At the r²SCAN, quasi-harmonic to first order, at constant pressure, with the electrons' part, if any level, Zr5Sn3N [P6_3/mcm] shows a heat capacity at constant pressure at 300 K by r2SCAN of 215.1 J/(mol K).
According to r²SCAN+rVV10, Ba4SbI3 [P2/c] has an energy above hull of 3 meV/atom, a cohesive energy of 3.65 eV/atom, a states at Fermi level of 0.49 per eV per atom, an unenhanced Sommerfeld coefficient of 9.20 mJ/(mol K²), a density of 5.11 g/cm³ and a formation energy with spin-orbit coupling of -1.630 eV/atom.
According to r²SCAN+rVV10, harmonic, at constant volume, Ge3Sb2O9 [P6_3/m] has a harmonic heat capacity at 298 K by r2SCAN of 259 J/(mol K).
According to r²SCAN, Y6CP2 [P21/c] has an energy above hull of 38 meV/atom, a cohesive energy of 5.28 eV/atom, a states at Fermi level of 0.42 per eV per atom, an unenhanced Sommerfeld coefficient of 8.91 mJ/(mol K²) and a density of 4.66 g/cm³.